DFT results

formula, space group, case, theory, result
RhCu4Zn5, No. 123, -, DFT (r2SCAN), resistivity times mean free path along worst axis 15.7 ×10⁻¹⁶ Ω m²
FrAl2F7, No. 10, -, DFT (r2SCAN), electron effective mass 0.48 m_e
ScNiAl2, Cmcm, -, DFT (r2SCAN), shear modulus 72.8 GPa; Young's modulus 180 GPa; Poisson ratio 0.24; density 4.15 g/cm³; hydrostatic bulk modulus 113 GPa; universal anisotropy index 0.53
half-Heusler MgCuSn, -, -, "r²SCAN, for the best-conducting or the mean polarisation", energy of the lowest plasmon for the best-conducting or the mean polarisation 2.04 eV
Th6As2P3S, No. 12, -, r²SCAN+rVV10, resistivity times mean free path along worst axis 20.1 ×10⁻¹⁶ Ω m²
ZrNi4Ru, No. 216, -, DFT (r2SCAN), log moment slope with log volume 2.36; hydrostatic bulk modulus 205 GPa
kyanite-type Al2GeO5, -, -, DFT (r2SCAN), lattice thermal conductivity along a at 300 K by the Boltzmann equation in r2SCAN 22.67 W/(m K); lattice thermal conductivity along b at 300 K by the Boltzmann equation in r2SCAN 19.52 W/(m K); lattice thermal conductivity along c at 300 K by the Boltzmann equation in r2SCAN 22.23 W/(m K); free path beyond which half of the heat is carried at 300 K by the Boltzmann equation in r2SCAN 123.8 nm; mean lattice thermal conductivity with one isotope of each element at 300 K by the Boltzmann equation in r2SCAN 21.78 W/(m K); share of the heat-carrying phonons' scattering that is by four-phonon collisions at 300 K by the Boltzmann equation in r2SCAN 1.7 %
Sc2CS, No. 194, -, hybrid DFT (HSE06), computed least direct gap 1.30 eV; computed band gap with spin-orbit coupling 0.37 eV; computed least direct gap with spin-orbit coupling 1.30 eV
trimanganese tetraoxide, No. 141, -, r²SCAN+U, bulk over shear modulus 2.88; longitudinal sound speed 6.59 km/s; transverse sound speed 3.21 km/s; mean sound speed 3.61 km/s; Debye temperature 479 K; minimum lattice thermal conductivity 1.4 W/(m K)
CaPdBi3, Amm2, -, r²SCAN+rVV10, quadrupole coupling size (Pd) 4.13 MHz; highest NQR line (Pd) 1.16 MHz
MgCr6P4, P-6m2, "(0001) surface, ending in MgCr3P over Cr3P3", DFT (r2SCAN), work function 3.88 eV
FePt12Zn3, No. 123, -, DFT (r2SCAN), bulk modulus 238 GPa
Ta2NbGe2, No. 127, -, DFT-PBEsol, density of states within about 0.2 eV of the Fermi level 0.561 states/eV per atom; shear modulus (Hill average) 94.72 GPa; Young's modulus (Hill average) 245.5 GPa; elastic constant C11 296.2 GPa; elastic constant C12 154.8 GPa; elastic constant C13 155.9 GPa
CoMoN2, No. 194, -, SevenNet-0 (machine-learned potential), formation energy -0.09 eV/atom
TaNbCo, No. 69, "point defect Ir_Co, substituted fraction x = 1/12", DFT (LDA), density of states within about 0.4 eV of the Fermi level 0.982 states/eV per atom
TbNb6Sn6, No. 191, -, DFT (r2SCAN), plasma frequency 2.21 eV; rms Fermi velocity 4.71 ×10⁵ m/s; resistivity times mean free path 50.6 ×10⁻¹⁶ Ω m²; lowest plasma frequency 1.92 eV; highest plasma frequency 2.33 eV; resistivity times mean free path along best axis 45.6 ×10⁻¹⁶ Ω m²